Simulation summary

We ran DFT-r2SCAN on Pd2Co [P4/nmm, No. 129] (remark: the magnetic order is undecided) and found that its net moment is 2.53 μB/formula unit. When AlBe4AsSe4 [R3m, No. 160] is calculated with r2SCAN+rVV10, the net moment is 0.00 μB/formula unit. When CuBaN [C2/c, No. 15] is calculated with r2SCAN+rVV10, the net moment is 0.00 μB/formula unit. When HfCa4As4 [C2/c, No. 15] is calculated with DFT-r2SCAN, the net moment is 0.00 μB/formula unit. We ran r2SCAN+rVV10 on Hf2GaZn2N5 [R3m, No. 160] and found that its net moment is 0.00 μB/formula unit. We ran RPBE on CoF3 [R-3c] (remark: other calculations of this phase find no net moment) and found that its net moment is 3.89 μB/formula unit. When GaAg3SrSe4 [C2/c, No. 15] is calculated with DFT-r2SCAN, the net moment is 0.00 μB/formula unit. We ran DFT-r2SCAN on Al4Ca [Imma, No. 74] and found that its net moment is 0.00 μB/formula unit.